Simulation summary

Formula; Space group; Functional; Result
Cd3Zn3Se2Te4; Pm; DFT-PBEsol; "conventional cell volume (Z = 1) 347.2 Å³; volume per atom 28.93 Å³"
orthorhombic Cs₂Ag₂HfS₄; C222; MACE-MPA-0 (machine-learned potential); "cell volume V 549.9 Å³; number of formula units Z 2; volume per atom 30.55 Å³"
In8SnPb; C2/m; DFT-PBEsol; "cell volume 524.2 Å³; number of atoms in the cell 20; volume per atom 26.21 Å³"
tetragonal Cs₂PbClBr₅; I4mm; PET-OMAD-S+D3(BJ) (machine-learned potential); volume of the unit cell (Z = 2) 580.0 Å³
Bi2TeO6; P321; DFT-r2SCAN; unit cell volume (Z = 3) 405.5 Å³
monoclinic Cd₂ZnS₃; Cc; PET-OMat-S (machine-learned potential); "unit cell volume 575.7 Å³; number of atoms in the cell 24"
3C-GaP; -; PBE+D3; "conventional cell volume (Z = 4) 166.7 Å³; volume per atom 20.84 Å³"
orthorhombic CeIrGa₂; Cmcm; DFT-r2SCAN; "conventional cell volume 300.2 Å³; number of atoms in the cell 16"
In4AlAs4Sb; R3m; DFT-HSE06; "unit cell volume (hexagonal axes) 857.1 Å³; number of formula units Z 3"
ferroelectric orthorhombic HfO₂; -; DFT-PBEsol; "unit cell volume 130.6 Å³; number of formula units Z 4"
orthorhombic Fe₄Ni; Fmmm; EAM (force field); "conventional cell volume 229.1 Å³; number of atoms in the cell 20"
trigonal Nb₅MoC₃B₃; P3m1; PET-MAD-S 1.6 (machine-learned potential); unit-cell volume (Z = 1) 139.8 Å³
trigonal GaTiV₂N₂; P3m1; DFT-r2SCAN; volume of the conventional unit cell (Z = 1) 65.94 Å³
monoclinic Pb₅SSe₄; C2/m; DFT-PBEsol; conventional cell volume (20 atoms) 557.2 Å³
triclinic Au₂CuAsO₄; P1; DFT-PBEsol; "volume of the unit cell 115.7 Å³; number of atoms in the cell 8"
α-Cr; -; PET-OMat-S (machine-learned potential); "unit cell volume 23.15 Å³; number of atoms in the cell 2"